Calculated properties

| Crystal | Symmetry | Case | Method | Remark | Result |
|---|---|---|---|---|---|
| melt-quenched amorphous Si0.72Ca0.22P0.06O1.81 | - | - | r2SCAN with HSE06's shift | a learned potential made the glass | computed Tauc gap 6.954 eV; index of refraction at 633 nm 1.544 |
| Ir2 O6 Sr1 | P-31m, No. 162 | +3.6% [11-20]/[1-100] shear strain | GGA-PBEsol | - | computed E_gap 0.0 eV |
| Ge1 Sn3 Sr2 Zn4 | P-4m2, No. 115 | - | r²SCAN | - | volume-normalised absorption cross-section of a small spherical particle in water over 400–700 nm 11 μm²/μm³; volume-normalised absorption cross-section of a small spherical particle in water over 700–1350 nm 6.3 μm²/μm³ |
| Fe2 O9 Se3 | P63/m, No. 176 | - | vdW-DF2 | in its own antiferromagnetic order | net magnetic moment μ 0.0 Bohr magnetons per atom |
| La6Ir2Te3Se | C2/m | (001) surface, ending in Se over La | r2SCAN+rVV10 | - | WF 4.3 eV |
| Co3 Fe4 | R-3m, No. 166 | (10-11) slab, film thickness 10.1 Å | PBEsol+DMFT | - | highest long-lived on-site d-electron moment in the paramagnetic (PM) phase 2.734 Bohr magnetons; maximum instantaneous local moment of a d shell 2.882 Bohr magnetons |
| Sc1 Si1 Te3 | P-31m, No. 162 | T = 300 K | r2SCAN+rVV10 | - | median phonon group velocity (heat-carrying modes, minimum-κ direction) 1.0 km s⁻¹; τ_median of heat carriers along the axis of smallest κ 44 ps |
| CaY2ZrO6 | R3 | Y on Zr's site | r2SCAN with HSE06 band edges | further charges may be stable | PL FWHM (300 K, electron capture, initial charge 0) 0.67 eV |
| C20H12Cl2N4O4 | Cc | - | r2SCAN+D3(BJ) | - | volume per atom 10 Å^3/atom |
| Ag1 Ge4 Rb3 | Pmmn, No. 59 | - | r2SCAN shifted to the HSE06 gap | - | computed blueshift of the absorption onset from the bandgap 0.47 eV; E_onset (direct absorption, α = 10/μm) 1.98 eV; ideal solar conversion efficiency of a 0.5 micron thick PV cell without phonon-assisted absorption 17.9 % |
| CoV2Te6 | C2/m | - | r2SCAN+rVV10 | - | electric field gradient (EFG) Vzz at cobalt nuclei -1.75 ×10²¹ V/m²; asymmetry parameter of the electric field gradient at Co 0.47; absolute value of the nuclear quadrupole coupling constant of cobalt 17.8 MHz; maximum cobalt nuclear quadrupole resonance (NQR) frequency 3.72 MHz; electric field gradient (EFG) Vzz at vanadium nuclei 3.78 ×10²¹ V/m²; asymmetry parameter of the electric field gradient at V 0.33 |
| Co2 Ir1 Ti1 | P4/mmm, No. 123 | - | r²SCAN | - | μ0M 0.64 T; spin polarization at EF -78 % |